TaNbAs2P2 in P1 was studied in DFT (PBEsol), where its cell volume equals 99.76 Å³ and its number of formula units Z equals 1.

Pd (palladium) in Fm-3m, no. 225 was studied in MEAM (force field), where its cell volume (4 atoms) equals 58.82 Å³.

TiGe2O6 in C2 was studied in DFT (PBEsol), where its cell volume equals 273.5 Å³ and its number of atoms in the cell equals 18.

Within DFT (PBE), MgCr2O7 (magnesium dichromate) in C2, no. 5 is found to have a cell volume of 1328 Å³, a number of formula units Z of 4 and a volume per atom of 33.20 Å³.

Zr3Pt4Sb4 in I-42m, no. 121 was studied in HISS, where its cell volume equals 500.2 Å³, its number of atoms in the cell equals 22 and its volume per atom equals 22.74 Å³.

Cu2CdSiO4 in I-42m, no. 121 was studied in r2SCAN meta-GGA, where its cell volume equals 191.5 Å³ and its number of formula units Z equals 2.

Within r2SCAN meta-GGA, scheelite-type BaWO4 in I41/a is found to have a cell volume of 404.2 Å³, a number of atoms in the cell of 24 and a volume per atom of 16.84 Å³.

Within PET-MAD-S 1.6 (machine-learned potential), B2 CdAg is found to have a cell volume of 37.53 Å³ and a number of atoms in the cell of 2.

HfNbSi2 in P4/mmm, no. 123 was studied in DFT (PBEsol), where its cell volume equals 70.02 Å³ and its number of atoms in the cell equals 4.

Within r2SCAN meta-GGA, Ca2ZnGa4Al3 in P-4m2, no. 115 is found to have a cell volume (10 atoms) of 197.4 Å³ and a volume per atom of 19.74 Å³.

Rb2MoO4 in C2/m was studied in PET-OMAD-S (machine-learned potential), where its cell volume (Z = 4) equals 560.2 Å³.

Within DFT (PBEsol), HfVSiGe in Cm, no. 8 is found to have a cell volume (8 atoms) of 123.1 Å³.

Sr2TiNbO6 in P4/mmm was studied in MACE-MPA-0 (machine-learned potential), where its cell volume (10 atoms) equals 129.9 Å³.

Mn5Ni in Amm2 was studied in MEAM (force field), where its cell volume (Z = 2) equals 146.8 Å³.

SnGe in P63/mmc, no. 194 was studied in DFT (PBE), where its cell volume (4 atoms) equals 100.6 Å³.

Within r2SCAN meta-GGA, Ca(ClO4)2 in I-4m2 is found to have a cell volume of 299.4 Å³ and a number of formula units Z of 2.

4H diamond (C) in P63/mmc was studied in MEAM (force field), where its cell volume (8 atoms) equals 45.03 Å³ and its volume per atom equals 5.628 Å³.

Within r2SCAN+U+rVV10, KVSbI6 in P312, no. 149 is found to have a cell volume (9 atoms) of 368.6 Å³ and a volume per atom of 40.95 Å³.

Ba(NH3)2Br2 in R-3m was studied in r2SCAN+rVV10, where its cell volume (hexagonal axes, Z = 3) equals 467.9 Å³.

Within DFT (PBEsol), In2GaAlO6 in Cm, no. 8 is found to have a cell volume (20 atoms) of 242.3 Å³.

Within r2SCAN meta-GGA, YNi2Al in P63/mmc is found to have a cell volume (Z = 2) of 132.1 Å³.

SiC3 in P-4m2, no. 115 was studied in PET-OMAD-S (machine-learned potential), where its cell volume equals 31.69 Å³, its number of formula units Z equals 1 and its volume per atom equals 7.923 Å³.

lonsdaleite silicon was studied in PET-MAD-S 1.6 (machine-learned potential), where its cell volume (4 atoms) equals 80.84 Å³.

Within PET-MAD-S 1.6 (machine-learned potential), CsLi2AsBr6 in R-3, no. 148 is found to have a cell volume (hexagonal axes) of 1028 Å³ and a number of atoms in the cell of 30.